Computed values

With PET-OMAD-S (machine-learned potential), we obtain for tetragonal CdCu4 intermetallic in I4/m, #87 a bulk modulus of 132 GPa.

Calculations on monoclinic Gd2Fe12P7 (gadolinium iron phosphide) in Pm, #6 with DFT-r2SCAN yield a bulk modulus of 123 GPa.

Calculations on tetragonal TiHfSi2O8 in I-4m2, #119 with DFT-r2SCAN yield a bulk modulus of 237 GPa.

With DFT-PBEsol, we obtain for orthorhombic Ru4Al3Si (ruthenium aluminum silicide) in Pmmm, #47 a bulk modulus of 233 GPa.

Calculations on orthorhombic Co6Mg3AlSi2 (cobalt magnesium aluminum silicide) in Immm, #71 with DFT-HSE06 yield a bulk modulus of 179 GPa.

Calculations on MnO2 in I4/m with DFT-r2SCAN yield a bulk modulus of 145 GPa. In the lab, MnO2 (pyrolusite, P42/mnm) shows a bulk modulus of 260 GPa (isothermal).

Calculations on SrMo2O5(SeO3)2 in P-1 with r2SCAN+rVV10 yield a bulk modulus of 42 GPa.

Calculations on tetragonal CuAg2Zn3 intermetallic in P4/mmm, #123 with DFT-PBEsol yield a bulk modulus of 121 GPa.

With DFT-r2SCAN, we obtain for orthorhombic Ti2AlB2 (titanium aluminum boride) in Cmmm, #65 a bulk modulus of 178 GPa.

Calculations on rhombohedral Rb2KAu3Bi2 intermetallic in R-3m, #166 with MACE-MPA-0 (machine-learned potential) yield a bulk modulus of 18 GPa.

Calculations on tetragonal Zr3Zn2In intermetallic in P4/mmm, #123 with DFT-HSE06 yield a bulk modulus of 102 GPa.

With DFT-r2SCAN, we obtain for A15 PtNb3 in Pm-3n, #223 a bulk modulus of 217 GPa.

Calculations on orthorhombic BiCd2Mg2Li4Sb3 in Fmm2, #42 with PET-MAD-S 1.6 (machine-learned potential) yield a bulk modulus of 39 GPa.

With MACE-MPA-0 (machine-learned potential), we obtain for rhombohedral MgZnAl4Se8 (magnesium zinc aluminum selenide) in R3m, #160 a bulk modulus of 65 GPa.

Calculations on trigonal CaMg2BiAs (calcium magnesium bismuth arsenide) in P3m1, #156 with r2SCAN+rVV10 yield a bulk modulus of 47 GPa.

With r2SCAN+U, we obtain for monoclinic Ni9V2O12 (nickel vanadium oxide) in C2/m, #12 a bulk modulus of 191 GPa.

Calculations on LaNiRhP2 in P4/nmm with DFT-r2SCAN yield a bulk modulus of 146 GPa.

With DFT-r2SCAN, we obtain for orthorhombic YZrNi2 intermetallic in Pmma, #51 a bulk modulus of 106 GPa.

With DFT-r2SCAN, we obtain for trigonal W2ZrO8 a bulk modulus of 23 GPa. When W2ZrO8 (cubic, P213) is measured, the bulk modulus is 72.5 GPa.

Calculations on orthorhombic ThTe2 (thorium telluride) in Pnma, #62 with r2SCAN+D4 yield a bulk modulus of 67 GPa.

With DFT-r2SCAN, we obtain for rhombohedral V6CN3 in R3, #146 a bulk modulus of 294 GPa.

With DFT-r2SCAN, we obtain for tetragonal CaCoIrSi2 (calcium cobalt iridium silicide) in I-4m2, #119 a bulk modulus of 135 GPa.

Calculations on hexagonal Ba3RhC3N3 in P63/m, #176 with DFT-r2SCAN yield a bulk modulus of 52 GPa.

Calculations on monoclinic BaLiBO3 in P21/c, #14 with DFT-r2SCAN yield a bulk modulus of 72 GPa.

With r2SCAN+rVV10, we obtain for tetragonal CuIn2Se4 (copper indium selenide) in I-4, #82 a bulk modulus of 39 GPa.

Calculations on NiCrV4O12 in P1 with r2SCAN+U yield a bulk modulus of 77 GPa.

Calculations on monoclinic Ti2NiPdSn2 intermetallic in Pm, #6 with DFT-r2SCAN yield a bulk modulus of 134 GPa.

With DFT-r2SCAN, we obtain for TaRuIrPt in Pmmm a bulk modulus of 319 GPa.

With DFT-PBEsol, we obtain for tetragonal YTi5Al4 intermetallic in P4/mmm, #123 a bulk modulus of 103 GPa.

Calculations on orthorhombic Ca3Al2Sb4 (calcium aluminum antimonide) in Pnnm, #58 with r2SCAN+rVV10 yield a bulk modulus of 44 GPa.

With DFT-r2SCAN, we obtain for orthorhombic Ca2SiN2 in Cmce, #64 a bulk modulus of 91 GPa.

With DFT-r2SCAN, we obtain for β-Zn3P2O8 a bulk modulus of 89 GPa.